First-principles data

We ran r2SCAN+rVV10 on CdI2-type manganese(IV) oxide and found that its conventional cell volume is 31.11 Å³, its number of formula units Z is 1 and its volume per atom is 10.37 Å³.
We ran mBEEF on YAuS2 in P2/m and found that its conventional cell volume is 190.7 Å³, its number of formula units Z is 2 and its volume per atom is 23.84 Å³.
When K2GeSnBi2 in P3m1 is calculated with HISS, the conventional cell volume is 217.9 Å³, the number of atoms in the cell is 6 and the volume per atom is 36.32 Å³.
When MoO3 in P21/c is calculated with r2SCAN+D4, the conventional cell volume is 205.8 Å³ and the number of atoms in the cell is 16.
When HfO2 in P42/nmc is calculated with PBEsol+SOC, the conventional cell volume is 65.68 Å³ and the number of atoms in the cell is 6.
When lanthanum gallium oxide in P4/mbm is calculated with r²SCAN, the conventional cell volume (Z = 2) is 117.5 Å³ and the volume per atom is 11.75 Å³.
We ran MACE-MPA-0 (machine-learned potential) on Ti6InSb2 in P-62m and found that its conventional cell volume is 170.3 Å³ and its number of formula units Z is 1.
We ran GGA-PBEsol on PbGeSi4N8 in I-4 and found that its conventional cell volume (28 atoms) is 307.2 Å³ and its volume per atom is 10.97 Å³.
We ran HSE06 on Cs4KNaAt6 in C2/m and found that its conventional cell volume (Z = 2) is 1346 Å³.
When MoSbP in C2/m is calculated with r2SCAN+rVV10, the conventional cell volume (12 atoms) is 222.2 Å³.
When NaV2S2O in P4/mmm is calculated with HSE06, the conventional cell volume is 103.7 Å³ and the number of atoms in the cell is 6.
When β-LiRhO2 is calculated with r²SCAN, the conventional cell volume is 609.9 Å³ and the number of formula units Z is 16.
When Zr2TiAl in Fm-3m is calculated with EAM (force field), the conventional cell volume (Z = 4) is 328.0 Å³.
We ran r2SCAN-L on LaRhSi3 in I4mm and found that its conventional cell volume is 181.0 Å³, its number of atoms in the cell is 10 and its volume per atom is 18.10 Å³.
When AgCuPdBi in F-43m is calculated with r²SCAN, the conventional cell volume (Z = 4) is 288.1 Å³.
When AgTaW2Mo4 in P4/mmm is calculated with EAM (force field), the conventional cell volume is 130.4 Å³ and the number of atoms in the cell is 8.
When NbN in Fm-3m is calculated with r²SCAN, the conventional cell volume (8 atoms) is 85.84 Å³.
We ran GGA-PBEsol on CdGa2SiO6 in R3 and found that its conventional cell volume (hexagonal axes, 30 atoms) is 299.2 Å³.
We ran HSE06 on Pb5SnS3Te3 in P3m1 and found that its conventional cell volume (12 atoms) is 359.0 Å³.
We ran r²SCAN on Co5Pt7 in Cm and found that its conventional cell volume (24 atoms) is 330.0 Å³ and its volume per atom is 13.75 Å³.
We ran r²SCAN on VRu2Os3 in P-62m and found that its conventional cell volume is 82.32 Å³ and its number of formula units Z is 1.
We ran r2SCAN+rVV10 on LaOsPtSi2 in I-4m2 and found that its conventional cell volume is 177.2 Å³ and its number of atoms in the cell is 10.
We ran GGA-PBEsol on Sr2ZnN2 in I4/mmm and found that its conventional cell volume (10 atoms) is 185.0 Å³ and its volume per atom is 18.50 Å³.
We ran r²SCAN on perovskite CaPdH3 in Pm-3m and found that its conventional cell volume is 50.60 Å³ and its number of formula units Z is 1.